Simulation summary

Formula; Space group; Functional; Entropy of lattice vibrations at 50 K [J/(mol K)]; Entropy of lattice vibrations at 100 K [J/(mol K)]; Entropy of lattice vibrations at 200 K [J/(mol K)]; Entropy of lattice vibrations at 298 K [J/(mol K)]; Entropy of lattice vibrations at 600 K [J/(mol K)]; Entropy of lattice vibrations at 1000 K [J/(mol K)]
BaTiIrO6; P312; r²SCAN; 24.3; 63.9; 138.6; 201.6; 336.6; 445.5
Zr3Tl2OF12; R-3m; r²SCAN; 65; 158; 337; 477; 763; 986
ordered Ga0.75Al0.25P; P-43m; r²SCAN; 3.4; 12.8; 32.6; 48.4; 80.4; 105.4
AgYCa2Se4; P2/m; r²SCAN+rVV10; 50.4; 129.6; 245.6; 320.8; 457.6; 558.4
IrCoAgF6; P-31c; r²SCAN+U; 33.3; 84.6; 177.3; 248.4; 391.5; 503.1
ZnBa2S2F2; P-4m2; r²SCAN; 23.8; 76.3; 167.3; 230.3; 347.9; 436.1
PdCoZnO4; Imma; r²SCAN+U; 6.3; 28.0; 81.2; 128.8; 233.8; 319.2
YCrO4F; C2/m; r²SCAN; 13.3; 44.1; 103.6; 151.9; 253.4; 337.4